Computed values

crystal & functional & remark & result \\
\hline
interface of gallium arsenide with Al0.3125In0.6875P grown on GaAs(001) & HSE06+SOC & - & conduction band offset ΔE_c (positive if lower in GaAs) 0.295 eV; valence band offset ΔE_v (positive if lower in Al0.3125In0.6875P) 0.537 eV; calculated energy gap of GaAs 1.304 eV; calculated energy gap of Al0.3125In0.6875P 2.137 eV \\
interface of InP0.25As0.75 with InP0.625As0.375 grown on InAs0.625P0.375(001) & HSE06+SOC & - & conduction band offset ΔE_c (positive if lower in InP0.25As0.75) 0.164 eV; valence band offset ΔE_v (positive if lower in InP0.625As0.375) 0.152 eV; calculated energy gap of InP0.25As0.75 0.547 eV; calculated energy gap of InP0.625As0.375 0.864 eV \\
interface of gallium arsenide with In0.1875Ga0.8125As0.0625P0.9375 grown on GaAs(001) & HSE06+SOC & - & conduction band offset ΔE_c (positive if lower in GaAs) 0.221 eV; valence band offset ΔE_v (positive if lower in In0.1875Ga0.8125As0.0625P0.9375) 0.315 eV; calculated energy gap of GaAs 1.304 eV; calculated energy gap of In0.1875Ga0.8125As0.0625P0.9375 1.841 eV \\
interface of In0.125Ga0.875As0.5Sb0.5 with indium arsenide grown on InP(001) & HSE06+SOC & - & conduction band offset ΔE_c (positive if lower in In0.125Ga0.875As0.5Sb0.5) -0.604 eV; valence band offset ΔE_v (positive if lower in InAs) 0.271 eV; calculated energy gap of In0.125Ga0.875As0.5Sb0.5 0.652 eV; calculated energy gap of InAs 0.319 eV \\
GaP/Al0.75Ga0.25As0.5625P0.4375 on GaP(110) & HSE06+SOC & - & conduction band offset ΔE_c (positive if lower in GaP) -0.521 eV; valence band offset ΔE_v (positive if lower in Al0.75Ga0.25As0.5625P0.4375) -0.048 eV; calculated energy gap of GaP 2.218 eV; calculated energy gap of Al0.75Ga0.25As0.5625P0.4375 1.649 eV \\
interface of Ga0.0625Al0.9375As with Ga0.4375In0.5625P grown on GaAs(001) & HSE06+SOC & - & conduction band offset ΔE_c (positive if lower in Ga0.0625Al0.9375As) -0.057 eV; valence band offset ΔE_v (positive if lower in Ga0.4375In0.5625P) -0.076 eV; calculated energy gap of Ga0.0625Al0.9375As 1.968 eV; calculated energy gap of Ga0.4375In0.5625P 1.835 eV \\
In0.25Al0.75As0.1875P0.8125/In0.5Ga0.5As0.125P0.875 on GaAs(110) & HSE06+SOC & - & conduction band offset ΔE_c (positive if lower in In0.25Al0.75As0.1875P0.8125) 0.060 eV; valence band offset ΔE_v (positive if lower in In0.5Ga0.5As0.125P0.875) -0.381 eV; calculated energy gap of In0.25Al0.75As0.1875P0.8125 2.114 eV; calculated energy gap of In0.5Ga0.5As0.125P0.875 1.793 eV \\
interface of gallium arsenide with Al0.8125Ga0.1875As0.625P0.375 grown on GaAs0.9375P0.0625(001) & HSE06+SOC & - & conduction band offset ΔE_c (positive if lower in GaAs) 0.004 eV; valence band offset ΔE_v (positive if lower in Al0.8125Ga0.1875As0.625P0.375) 0.624 eV; calculated energy gap of GaAs 1.316 eV; calculated energy gap of Al0.8125Ga0.1875As0.625P0.375 1.944 eV \\
Zn0.5Cd0.25Mg0.25S0.6875Se0.3125/Zn0.875Mg0.125S0.125Se0.875 on ZnSe(001) & HSE06+SOC & - & conduction band offset ΔE_c (positive if lower in Zn0.5Cd0.25Mg0.25S0.6875Se0.3125) 0.111 eV; valence band offset ΔE_v (positive if lower in Zn0.875Mg0.125S0.125Se0.875) -0.393 eV; calculated energy gap of Zn0.5Cd0.25Mg0.25S0.6875Se0.3125 2.780 eV; calculated energy gap of Zn0.875Mg0.125S0.125Se0.875 2.498 eV \\
interface of Ge0.40625Si0.59375 with germanium grown on Ge(110) & HSE06+SOC & - & conduction band offset ΔE_c (positive if lower in Ge0.40625Si0.59375) 0.205 eV; valence band offset ΔE_v (positive if lower in Ge) -0.359 eV; calculated energy gap of Ge0.40625Si0.59375 0.870 eV; calculated energy gap of Ge 0.716 eV \\
interface of Al0.5625In0.4375As with Ga0.4375In0.5625As grown on InP(001) & HSE06+SOC & - & conduction band offset ΔE_c (positive if lower in Al0.5625In0.4375As) -0.624 eV; valence band offset ΔE_v (positive if lower in Ga0.4375In0.5625As) -0.303 eV; calculated energy gap of Al0.5625In0.4375As 1.528 eV; calculated energy gap of Ga0.4375In0.5625As 0.601 eV \\
interface of potassium niobate with lead titanate grown on KTaO3(001) & a dielectric-dependent hybrid+SOC & this method failed a lab check: barrier for electrons & conduction band offset ΔE_c (positive if lower in KNbO3) 0.484 eV \\